DFT results

Calculations on Nb4CoGe (P4/mcc) (spin-orbit: if heavy) with isotropic Eliashberg theory in r2SCAN yield a Tc from the isotropic Eliashberg equations using r2SCAN with any SOC correction applied of 3.6 K.

Calculations on CdSiTe3 (P-31m) (spin-orbit: if heavy) with Eliashberg theory (on r2SCAN's linear response, with PBEsol's spin-orbit correction) (remark: relaxed again to a c axis 9% longer than its try's) yield a Tc from the isotropic Eliashberg equations using r2SCAN with any SOC correction applied of 0.5 K, an anisotropic Migdal–Eliashberg critical temperature Tc (r²SCAN, SOC-corrected where applicable) of 0.6 K, an EPC constant λ (r2SCAN, SOC-corrected where applicable) of 0.52 and a r2SCAN electronic specific heat coefficient γ, including any spin-orbit correction of 11.32 mJ/(mol K²).